Lu5In3 intermetallic (space group P6_3/mcm)
functional: revPBE+D3
formation enthalpy: -0.35 eV atom⁻¹

TaWS3Te (space group P3m1), uniaxial strain ε = +3% along [1-100]
functional: r2SCAN+D3(BJ)
density of states within about 0.2 eV of the Fermi energy: 0.430 states/eV per atom
energy difference ΔE with respect to the unstrained lattice: 10.49 meV per atom
uniaxial stress (tension positive): 5.368 GPa

BeTe(001) covered by Ir
functional: r2SCAN with HSE06 band edges
remark: this method failed a lab check: a barrier's change between two contacts on one III–V crystal; this method failed a lab check: a barrier's change between two nitrides or other such compounds on Si or Ge
n-type Schottky barrier: 2.18 eV
p-type Schottky barrier: 0.23 eV

rhombohedral YOF (space group R-3m), Fe interstitial, in the growth limit that most favours this defect
functional: r2SCAN with HSE06 band edges
remark: further charges may be stable
midgap formation energy: 3.46 eV

CsReO2F4 (space group P-42_1m)
functional: r2SCAN+rVV10
mean atomic volume: 22.4 Å³ per atom

Cu2CdO4 (space group I41/a), at 300 K
functional: r2SCAN meta-GGA
a-axis lattice thermal conductivity: 8.4 W m⁻¹ K⁻¹
lattice thermal conductivity along the b axis: 8.4 W m⁻¹ K⁻¹
lattice thermal conductivity along the c axis: 10 W m⁻¹ K⁻¹

Sr2CuTeO6 (space group I4/m)
functional: Boltzmann equation in r2SCAN+U
remark: without scattering by spins
ratio of κph along the most conductive direction to that along the least conductive (300 K, Boltzmann equation, r²SCAN+U): 1.28
minimum over directions of the lattice thermal conductivity κl at room temperature from Boltzmann transport using r2SCAN with a Hubbard U correction: 2.40 W m⁻¹ K⁻¹
κl,avg (300 K, phonon BTE, r2SCAN+U): 2.85 W m⁻¹ K⁻¹
orientationally averaged lattice contribution to the thermal conductivity for a crystallite size of 20 nm at room temperature (DFT+U, r2SCAN functional): 1.79 W m⁻¹ K⁻¹

Be4B6O12Se (space group I-43m)
functional: r2SCAN meta-GGA
m*_DOS (electrons): 0.67 m₀
conduction-band effective DOS at room temperature: 1.4e+19 per cm³
energy difference between the first and second conduction bands: 0.66 eV
valence-band hole effective mass: 3.7 m₀
hole DOS effective mass: 21 m₀
NV (300 K): 2.5e+21 per cm³

Zr3Rh7Si4 (space group C2/m), (112) surface, ending in RhSi2 over Rh
functional: r2SCAN meta-GGA
outward shift δz of outer Si atoms with respect to mid-slab: -0.08 Å
outward shift δz of outer Rh atoms with respect to mid-slab: -0.19 Å

Ba3SrMg3 intermetallic (space group Cmmm)
functional: r2SCAN meta-GGA
dNN(Sr–Mg): 3.57 Å
dNN(Ba–Mg): 3.67 Å

Cs2As3 (space group Fmmm)
functional: r2SCAN+rVV10
E_hull: 0.0 meV per atom
crystal binding energy relative to isolated atoms: 2.74 eV atom⁻¹
theoretical density: 4.19 g/cm³

film of cubic Laves phase NdPt2(110) on hexagonal WC(11-20), fit 2
functional: r2SCAN+rVV10
ideal work of separation (W_sep): 3.78 J m-2
minimum atom–atom distance between film and substrate: 2.01 Å
Φ(film) − Φ(substrate): -1.10 eV